DFT results

BaLuO2Cl in Cmcm
functional: HSE06
volume: 19.9 Å³/atom

rock-salt cesium fluoride
functional: GLLB-SC
electron effective mass: 0.45 m_e